First-principles data

Task: estimate the r2SCAN+rVV10 result for the (100) surface of AgVP2S6 (P2/c) (ending in S over 2 S).
Answer: local magnetic moment of the topmost V atoms 1.63 μB

Q: What does DFT (r2SCAN) give for the (010) face of GdP5 (P2_1/m, monoclinic) (terminated by a half-occupied layer of GdP over P)?
A: The local magnetic moment of the topmost Gd atoms is 7.00 μB.

Q: What does DFT (r2SCAN) give for the (100) surface of Gd2Ru2O7 (Fd-3m) (ending in half a plane of Gd2Ru2 over O)?
A: The local magnetic moment of the topmost Gd atoms is 6.77 μB and the local magnetic moment of the topmost Ru atoms is 0.50 μB.

Q: What does DFT (r2SCAN) give for the (0001) face of YbCuSi (P6_3/mmc, hexagonal) (terminated by a half-occupied layer of Yb over CuSi)?
A: The local magnetic moment of the topmost Yb atoms is 0.03 μB.

Q: What does DFT (r2SCAN) give for the (110) face of VRh (Cmmm, orthorhombic) (terminated by V over Rh)?
A: The local magnetic moment of the topmost V atoms is 1.43 μB.

Task: estimate the DFT (r2SCAN) result for the (01-12) face of Mg2CoCr3S8 (R-3m, rhombohedral) (terminated by a half-occupied layer of Cr over 2 S).
Answer: local magnetic moment of the topmost Cr atoms 2.09 μB

Q: What does r2SCAN+U give for the (001) face of BiMnGeO5 (C2/c, monoclinic) (terminated by a half-occupied layer of Mn over O)?
A: The local magnetic moment of the topmost Mn atoms is 3.25 μB.

Q: What does r2SCAN+U give for the (001) face of bonshtedtite (Na3Fe(CO3)(PO4)) (terminated by NaO over C and O)?
A: The local magnetic moment of the topmost Fe atoms is 3.45 μB.

Q: What does DFT (r2SCAN) give for the (20-1) face of Cu2UO2(PO4)2 (C2/m, monoclinic) (terminated by O over P, 2 O and O)?
A: The local magnetic moment of the topmost Cu atoms is 0.68 μB.

Task: estimate the DFT (r2SCAN) result for the (11-1) face of Ag3F8 (P2_1/c, monoclinic) (terminated by a half-occupied layer of F over F, Ag, a half-occupied layer of F and F).
Answer: local magnetic moment of the topmost Ag atoms 0.00 μB

Task: estimate the DFT (r2SCAN) result for the (110) face of GdPtSb (F-43m, cubic) (terminated by GdPtSb over GdPtSb).
Answer: local magnetic moment of the topmost Gd atoms 7.05 μB

Q: What does r2SCAN+rVV10 give for the (100) surface of C14H14CuN4O8 (P-1) (ending in H (out of OH) over half a plane of H, half a plane of C, C, half a plane of H, half a plane of H, N, N, half a plane of C, C, C, half a plane of H, H, O (out of OH) and CO)?
A: The local magnetic moment of the topmost Cu atoms is 0.67 μB.